Ba3InS4Cl (I4/mcm) by B3LYP → cell volume (Z = 4) 1078 Å³, volume per atom 29.95 Å³
Hf2MgPt4Zn (R-3m) by r²SCAN → volume of the unit cell (hexagonal axes) 399.4 Å³, number of atoms in the cell 24
Si2W3 (P4/mbm) by r2SCAN+D3(BJ) → volume of the conventional unit cell (10 atoms) 141.0 Å³
Ga4N5Y (Immm) by GGA-PBE → conventional cell volume 217.7 Å³, number of formula units Z 2
Mo3Al2GaSb3 (Fmm2) by SG4 → unit cell volume 605.8 Å³, number of formula units Z 4, volume per atom 16.83 Å³
OTeW (P-6m2) by rev-vdW-DF2 → unit cell volume (Z = 2) 104.3 Å³
zincblende SiSn by r²SCAN → cell volume (8 atoms) 217.6 Å³
Ni2PdSn (P4/mmm) by r²SCAN → cell volume V (4 atoms) 55.02 Å³
Ag7Al (Fm-3m) by r²SCAN → unit cell volume (32 atoms) 543.8 Å³, volume per atom 16.99 Å³
BaLaAuS2Se (Cmcm) by GGA-PBEsol → volume of the unit cell (24 atoms) 630.2 Å³, volume per atom 26.26 Å³
Br5Cs2Rb2Tl (C2) by HSE06 → volume of the conventional unit cell (20 atoms) 893.4 Å³
In3PAsSb (Cm) by optPBE-vdW → cell volume (12 atoms) 372.0 Å³
Co6LaSn4Y (P6/mmm) by BLYP → volume of the conventional unit cell 226.8 Å³, number of formula units Z 1, volume per atom 18.90 Å³
CsK3F4 (Pm-3m) by GGA-PBEsol → cell volume V 169.7 Å³, number of formula units Z 1, volume per atom 21.22 Å³
ZrNb5CN5 (P4mm) by GGA-PBEsol → unit cell volume 129.8 Å³, number of atoms in the cell 12
O8PSr3V (R3m) by SOGGA → unit cell volume (hexagonal axes) 514.9 Å³, number of formula units Z 3
CdScZr (I4mm) by r²SCAN → conventional cell volume 134.9 Å³, number of atoms in the cell 6
Pt6Cu3NiAl6 (I4mm) by PET-OMat-S (machine-learned potential) → unit cell volume (Z = 2) 461.7 Å³, volume per atom 14.43 Å³
Li2Mg5Ni3O10 (P-1) by HSE06 → conventional cell volume (Z = 1) 177.6 Å³, volume per atom 8.880 Å³
AgF6HoRb2 (I4/m) by SevenNet-0 (machine-learned potential) → unit-cell volume (Z = 2) 389.0 Å³
AuIr2 (Fd-3m) by HSE06 → unit cell volume 391.9 Å³, number of atoms in the cell 24, volume per atom 16.33 Å³
B4In2PSb5 (P3m1) by r2SCAN+rVV10 → cell volume V (12 atoms) 258.0 Å³, volume per atom 21.50 Å³
AlAuTi (Immm) by MACE-MPA-0 (machine-learned potential) → conventional cell volume 197.8 Å³, number of atoms in the cell 12
CaN2Si (Cc) by r²SCAN → conventional cell volume 584.6 Å³, number of formula units Z 12, volume per atom 12.18 Å³